Simulation summary

CuF2·2H2O (Pna21) | r2SCAN | volume 8.2 Å³/atom
K3Na(NO3)2 (P-3m1) | r2SCAN | hole mass (in the ab plane) 9.5 m_e | hole mass (along c) 44 m_e
SnO2(100) (P42/mnm) with a NiAl(110) (Pm-3m) overlayer | r2SCAN+rVV10 | shortest distance across 1.80 Å | interface dipole -0.95 eV
Ta4PbC2PS2 (P-6m2) | r2SCAN | shear modulus 34 GPa | Young's modulus 94 GPa
BaPbNb2N2O4 (I4mm) | MACE-MPA-0 (machine-learned potential) (remark: doubtful: it relaxed to a cell whose proportions differ from the given one's by over 8%) | volume 14.8 Å³/atom
NiIr3 (Imm2) | r2SCAN | mean interband ε2 from 800 to 2500 nm 73
Mg6Bi2PN(1 1 1) (Fm-3m), top layer half a layer of P, then Bi, from the bulk band edges | r2SCAN | surface ionization energy 5.46 eV
Bi2O2Se(112) (I4/mmm) with a SrSb2O6(10-11) (P-31m) overlayer | r2SCAN+rVV10 | work of separation 0.807 J/m² | shortest distance across 2.02 Å | interface dipole 0.990 eV
FePdCl5 (C2/c) | r2SCAN+U+rVV10 shifted to the HSE06 gap | refractive index at 589 nm (along b) 2.10 | refractive index at 589 nm (at 16° from a) 2.32 | refractive index at 589 nm (at 10° from c) 2.66
Ga2SiS(1 1 0) (I-42d) | r2SCAN+rVV10 | surface semilocal electron affinity 3.74 eV | surface semilocal ionisation energy 5.43 eV
BaCaAuTe3 (Cmcm) | r2SCAN+rVV10 | reflectance (450 nm) 27 % | reflectance (550 nm) 19 % | reflectance (633 nm) 14 % | reflectance (650 nm) 13 %
AlTi7N8(1 0 0) (Fm-3m) | RPA, on RPBE's structures | adsorption energy of CO in the RPA -0.51 eV